| Compound | Space group | Method | Remark | Result | measured |
|---|---|---|---|---|---|
| Ag4NiTe4 | Immm | r2SCAN+rVV10 | - | density ρ 8.38 g/cc; E_compound − E_competing phases 126 meV atom⁻¹; energy of cohesion 3.08 eV atom⁻¹; density of states at the Fermi energy 0.47 per eV per atom | - |
| a-Ta-Ti-Pb-O (cation ratio Ta:Ti:Pb = 46:31:23) | - | r2SCAN+rVV10 | a learned potential made the glass | density ρ 6.83 g/cc | - |
| CeTbSe3 | Pnma | r2SCAN meta-GGA | - | density ρ 6.84 g/cc; E_compound − E_competing phases -4 meV atom⁻¹ | - |
| amorphous Al59Y35Si6 oxide | - | a learned potential | - | density ρ 3.784 g/cc; atom density 78.748 atoms/nm³; mean cationic coordination number 5.100 | - |
| InAsS4 | I-4 | r2SCAN+rVV10 | - | density ρ 3.48 g/cc; E_compound − E_competing phases 84 meV atom⁻¹; energy of cohesion 3.31 eV atom⁻¹ | - |
| Mg3Cd2O5 | P21/m | r2SCAN meta-GGA | - | density ρ 5.72 g/cc; E_compound − E_competing phases 58 meV atom⁻¹; energy of cohesion 4.38 eV atom⁻¹ | - |
| a-Al-Sr-O (cation ratio Al:Sr = 60:40) | - | r2SCAN+rVV10 | a learned potential made the glass | density ρ 3.636 g/cc; modulus of elasticity 89.6 GPa; mean cationic coordination number ⟨CN⟩ 5.12; average bond length 2.204 Å; formation energy -3.26 eV atom⁻¹ | - |
| Y3AlO | Pm-3m | r2SCAN meta-GGA | - | density ρ 4.89 g/cc; E_compound − E_competing phases 12 meV atom⁻¹; energy of cohesion 5.24 eV atom⁻¹; density of states at the Fermi energy 0.57 per eV per atom | - |
| HgGe2Bi2 | P-3m1 | r2SCAN+rVV10 | - | density ρ 8.09 g/cc; E_compound − E_competing phases 178 meV atom⁻¹; energy of cohesion 2.61 eV atom⁻¹; density of states at the Fermi energy 0.16 per eV per atom | - |
| AgV2O6 | C2/c | r2SCAN meta-GGA | elastically unstable | density ρ 3.79 g/cc | - |
| La2PdAl7 | P-4m2 | r2SCAN meta-GGA | - | density ρ 4.61 g/cc | - |
| CuAlF5 | C2/c | r2SCAN+U | - | density ρ 3.91 g/cc; E_compound − E_competing phases 25 meV atom⁻¹ | - |
| Cr2O(PO4) | C2/c | r2SCAN+U | - | density ρ 3.99 g/cc; E_compound − E_competing phases 40 meV atom⁻¹ | - |
| Al2Sn2O7 | Fd-3m | r2SCAN meta-GGA | - | density ρ 6.10 g/cc; E_compound − E_competing phases 294 meV atom⁻¹; energy of cohesion 5.28 eV atom⁻¹ | - |
| Y4Ni2Zn3 | P2/m | r2SCAN meta-GGA | - | density ρ 6.01 g/cc; E_compound − E_competing phases 28 meV atom⁻¹; energy of cohesion 3.74 eV atom⁻¹; density of states at the Fermi energy 0.63 per eV per atom | - |
| amorphous As43Se57 | - | r2SCAN+rVV10 | a learned potential made the glass | density ρ 4.436 g/cc; modulus of elasticity 15.447 GPa; mean coordination 2.433; average bond length 2.430 Å; formation energy -0.030 eV atom⁻¹ | - |
| wolframite-type scandium niobate | - | r2SCAN+rVV10 | - | density ρ 4.84 g/cc; E_compound − E_competing phases -54 meV atom⁻¹; energy of cohesion 7.12 eV atom⁻¹ | - |
| Bi8CoV7O32 | P1 | r2SCAN meta-GGA | - | density ρ 6.77 g/cc; E_compound − E_competing phases 34 meV atom⁻¹; energy of cohesion 5.01 eV atom⁻¹ | - |
| K2PdClBr3 | Amm2 | HSE06 hybrid DFT | - | density ρ 3.209 g/cc; average nearest-neighbor distance 2.652 Å; unit cell dimension a 4.325 Å; b-axis length 10.25 Å; c 10.73 Å; average distance between K and its 8 nearest neighbours 3.409 Å | - |
| Ba3SiSe2S2O | Cm | r2SCAN meta-GGA | - | density ρ 4.245 g/cc; average nearest-neighbor distance 2.369 Å; unit cell dimension a 8.713 Å; b-axis length 9.421 Å; c 6.509 Å; conventional unit cell angle β 96.79 deg | - |
| TiV2O4 | Fd-3m | r2SCAN+rVV10 | - | density ρ 4.71 g/cc; E_compound − E_competing phases 19 meV atom⁻¹; energy of cohesion 6.55 eV atom⁻¹ | - |
| DyTaN2 | Pnma | r2SCAN meta-GGA | - | density ρ 12.35 g/cc; E_compound − E_competing phases 10 meV atom⁻¹; density of states at the Fermi energy 0.11 per eV per atom | - |
| Ti7WN8 | P-43m | r2SCAN meta-GGA | - | density ρ 6.85 g/cc; energy of cohesion 6.65 eV atom⁻¹; density of states at the Fermi energy 0.44 per eV per atom | - |
| Ta2WNb2 | I4mm | r2SCAN meta-GGA | - | density ρ 13.86 g/cc; average nearest-neighbor distance 2.816 Å; unit cell dimension a 3.263 Å; c 16.46 Å; average nearest-neighbor distance at the 8-coordinate Nb site 2.843 Å | - |
| Tl2LiGaF6 | Fm-3m | DFT (PBEsol) | - | density ρ 7.261 g/cc; average nearest-neighbor distance 2.142 Å; unit cell dimension a 8.185 Å; average nearest-neighbor distance at the 12-coordinate Tl site 2.896 Å | - |
| a-Zr-N-Pd (34 at.% N and 8 at.% Pd, balance Zr) | - | r2SCAN meta-GGA | a learned potential made the glass | density ρ 6.845 g/cc; mean coordination 10.087; average bond length 2.824 Å; formation energy -1.176 eV atom⁻¹ | - |
| a-Si-K-Na-O (cation ratio Si:K:Na = 61:30:9) | - | r2SCAN+rVV10 | a learned potential made the glass | density ρ 2.28 g/cc | - |
| vacancy-ordered double perovskite rubidium hexachlorozirconate | - | HSE06 hybrid DFT | - | density ρ 2.838 g/cc; average nearest-neighbor distance 2.732 Å; unit cell dimension a 10.36 Å; ⟨dNN⟩ for Cl 2.465 Å | density 2.94 g/cm³ (298 K), a = 10.2 Å (K2PtCl6 type (J1_1)) |
| Bi3SbTe6 | P21/m | r2SCAN+rVV10 | - | density ρ 7.07 g/cc; E_compound − E_competing phases 43 meV atom⁻¹; energy of cohesion 2.74 eV atom⁻¹ | - |
| AgTiNbO5 | P21/c | r2SCAN meta-GGA | - | density ρ 5.00 g/cc; E_compound − E_competing phases 25 meV atom⁻¹; energy of cohesion 6.05 eV atom⁻¹ | - |
| Ti3VO6 | R-3 | r2SCAN meta-GGA | - | density ρ 4.68 g/cc; E_compound − E_competing phases 0 meV atom⁻¹; energy of cohesion 6.65 eV atom⁻¹; density of states at the Fermi energy 0.20 per eV per atom | - |
| Na2Ba5In8Se5 | I4/mmm | r2SCAN meta-GGA | - | density ρ 5.28 g/cc; E_compound − E_competing phases 52 meV atom⁻¹; energy of cohesion 3.43 eV atom⁻¹; density of states at the Fermi energy 0.20 per eV per atom | - |